Task: estimate the DD-RSH-CAM result for substitutional cobalt on the tellurium site in BaTeS3 (space group Pnma) (remark: further charges may be stable).
Answer: transition level above valence band (+2/+1) 0.46 eV, transition level below conduction band (+2/+1) 2.67 eV, transition level above valence band (+1/-2) 1.33 eV and transition level below conduction band (+1/-2) 1.80 eV

Task: estimate the HSE06 result for F on O's site in Li7TaO6 (space group R3) (site 9b at 0.05 0.68 0.09).
Answer: transition level above valence band (+1/0) 5.17 eV and transition level below conduction band (+1/0) 0.93 eV

Task: estimate the HSE06 result for substitutional nitrogen on the oxygen site in calcium-ferrite-type CaCo2O4 (4c position, (x, y, z) = (0.08, 0.25, 0.57)).
Answer: transition level above valence band (0/-1) 1.70 eV and transition level below conduction band (0/-1) 1.86 eV

Q: What does DD-RSH-CAM give for substitutional tungsten on the indium site in zinc blende indium phosphide (space group F-43m)?
A: The transition level above valence band (+1/0) is 1.26 eV and the transition level below conduction band (+1/0) is 0.20 eV.

Task: estimate the HSE06 result for substitutional magnesium on the lanthanum site in monoclinic lanthanum vanadate.
Answer: transition level above valence band (+3/+2) 0.66 eV, transition level below conduction band (+3/+2) 4.49 eV, transition level above valence band (+2/+1) 1.14 eV, transition level below conduction band (+2/+1) 4.01 eV, transition level above valence band (+1/-1) 1.58 eV and transition level below conduction band (+1/-1) 3.57 eV

Q: What does HSE06 give for a silicon vacancy in SrSnSi3O9 (space group P-6c2)?
A: The transition level above valence band (+2/+1) is 1.27 eV, the transition level below conduction band (+2/+1) is 4.45 eV, the transition level above valence band (+1/0) is 1.72 eV, the transition level below conduction band (+1/0) is 4.00 eV, the transition level above valence band (0/-1) is 2.77 eV and the transition level below conduction band (0/-1) is 2.96 eV.

Task: estimate the HSE06 result for interstitial H in CaBi2Ta2O9 (space group Cmc21).
Answer: transition level above valence band (+1/-1) 3.71 eV and transition level below conduction band (+1/-1) 0.54 eV

Task: estimate the HSE06 result for Ti on Sn's site in amorphous ZnSnO3 (mean over sites) (remark: this method failed its lab check; a learned potential made the glass).
Answer: transition level above valence band (+1/0) 0.56 eV and transition level below conduction band (+1/0) 1.95 eV

Task: estimate the HSE06 result for substitutional lanthanum on the barium site in rock salt barium selenide (space group Fm-3m).
Answer: transition level above valence band (+1/0) 2.77 eV and transition level below conduction band (+1/0) 0.04 eV

Q: What does r2SCAN with HSE06 band edges give for substitutional iron on the zinc site in NaZnP (space group P4/nmm)?
A: The transition level above valence band (+1/0) is 0.51 eV, the transition level below conduction band (+1/0) is 1.25 eV, the transition level above valence band (0/-1) is 1.22 eV and the transition level below conduction band (0/-1) is 0.55 eV.

Task: estimate the DD-RSH-CAM result for interstitial H in SrMgGe (space group Pnma).
Answer: transition level above valence band (0/-1) 0.00 eV and transition level below conduction band (0/-1) 0.30 eV

Task: estimate the r2SCAN with HSE06 band edges result for interstitial oxygen in potassium uranate (space group I4/mmm) (remark: further charges may be stable).
Answer: transition level above valence band (0/-2) 2.97 eV and transition level below conduction band (0/-2) 0.95 eV

Q: What does HSE06 give for substitutional magnesium on the gallium site in In3GaN4 (space group Cm)?
A: The transition level above valence band (0/-1) is 0.06 eV and the transition level below conduction band (0/-1) is 0.96 eV.

Q: What does HSE06 give for substitutional nitrogen on the oxygen site in BaSrO2 (space group R-3m) (remark: further charges may be stable)?
A: The transition level above valence band (0/-1) is 2.45 eV and the transition level below conduction band (0/-1) is 1.55 eV.

Task: estimate the r2SCAN+rVV10 with HSE06 band edges result for a selenium-on-tungsten antisite in WMoSe4 (space group Cmm2) (remark: further charges may be stable).
Answer: transition level above valence band (0/-1) 0.72 eV, transition level below conduction band (0/-1) 0.77 eV, transition level above valence band (-1/-2) 1.28 eV and transition level below conduction band (-1/-2) 0.22 eV

Task: estimate the HSE06 result for a magnesium vacancy in MgZnSeS (space group R3m).
Answer: transition level above valence band (+2/0) 0.72 eV, transition level below conduction band (+2/0) 2.31 eV, transition level above valence band (0/-1) 0.79 eV, transition level below conduction band (0/-1) 2.23 eV, transition level above valence band (-1/-2) 1.00 eV and transition level below conduction band (-1/-2) 2.02 eV